Computed values

orthorhombic Ni₆PtCu₅ (space group Immm, #71) by r²SCAN+SOC => magneto-crystalline anisotropy energy density K_MCA 1.02 MJ/m³, E_MAE 0.14 meV per magnetic atom, μ₀H_a 9.6 T, hardness parameter κ 4.23, theoretical limit of the magnetic energy product (BH)_max 14 kJ/m³, spin contribution to the magnetization 0.27 T
V2P2O7 (space group C2/m) by r²SCAN+SOC => magneto-crystalline anisotropy energy density K_MCA 0.046 MJ/m³, E_MAE 0.018 meV per magnetic atom
tetragonal CsCeF₆ (space group P4₂/m, #84) by r²SCAN+SOC => magneto-crystalline anisotropy energy density K_MCA -0.0026 MJ/m³, E_MAE -0.0014 meV per magnetic atom, spin contribution to the magnetization 0.07 T
La2Fe2O5S2 (space group C2/m) by r²SCAN+SOC => magneto-crystalline anisotropy energy density K_MCA 0.0097 MJ/m³, E_MAE 0.0057 meV per magnetic atom
tetragonal Ti₂MnPtC (space group P4/mmm, #123) by r²SCAN+SOC => magneto-crystalline anisotropy energy density K_MCA -10.8 MJ/m³, E_MAE -4.5 meV per magnetic atom
tetragonal CaMn(SeO₄)₂ (space group I-4m2, #119) by r²SCAN+SOC => magneto-crystalline anisotropy energy density K_MCA 0.016 MJ/m³, E_MAE 0.015 meV per magnetic atom
orthorhombic MnInCrSe₃ (space group Cmcm, #63) by r²SCAN+SOC => magneto-crystalline anisotropy energy density K_MCA 0.38 MJ/m³, E_MAE 0.16 meV per magnetic atom, spin contribution to the magnetization 0.13 T